DFT results

HSE06 run on ZnAuMg [Pm, monoclinic] finished: cell volume V (Z = 2) = 101.2 Å³
r2SCAN run on Ag3InAl6 [P-3m1] finished: unit cell volume (Z = 1) = 174.0 Å³
r2SCAN run on brannerite-type V2MgO6 [C2/m, monoclinic] finished: cell volume = 202.3 Å³, number of atoms in the cell = 18
HSE06 run on Cd3AsClI2 [Pm, monoclinic] finished: unit cell volume = 253.7 Å³, number of atoms in the cell = 7
SCAN run on TaSi4C5 [P3m1, trigonal] finished: unit cell volume (Z = 1) = 110.5 Å³
r2SCAN run on ScW [P4/nmm] finished: cell volume (4 atoms) = 79.11 Å³
HSE06 run on AgCs2Cl4 [P4/mmm, tetragonal] finished: cell volume V = 280.2 Å³, number of formula units Z = 1, volume per atom = 40.03 Å³
PET-OMAD-S+D3(BJ) (machine-learned potential) run on InHF2 [P4/mmm, tetragonal] finished: cell volume V = 64.73 Å³, number of formula units Z = 1
PET-OMAD-S (machine-learned potential) run on ZnCa2N2 [I4/mmm, tetragonal] finished: unit cell volume = 156.2 Å³, number of atoms in the cell = 10, volume per atom = 15.62 Å³
r2SCAN run on Ti27CuP16 [Cm] finished: unit cell volume (88 atoms) = 1296 Å³
r²SCAN+SOC run on CaCu5-type Ir5Th finished: volume of the unit cell (Z = 1) = 105.7 Å³
r2SCAN run on perite (BiPbO2Cl) finished: unit cell volume (20 atoms) = 394.8 Å³, volume per atom = 19.74 Å³
PET-OMat-S (machine-learned potential) run on BiPt [Pm-3m, cubic] finished: volume of the conventional unit cell = 43.63 Å³, number of formula units Z = 1, volume per atom = 21.82 Å³
rVV10 run on γ'-MoC [P63/mmc, hexagonal] finished: unit cell volume = 86.08 Å³, number of formula units Z = 4
r2SCAN run on Ra3BaTe4 [Pm-3m, cubic] finished: cell volume (Z = 1) = 376.2 Å³
r²SCAN0 run on clinoenstatite (MgSiO3) [P21/c, monoclinic] finished: cell volume (40 atoms) = 408.0 Å³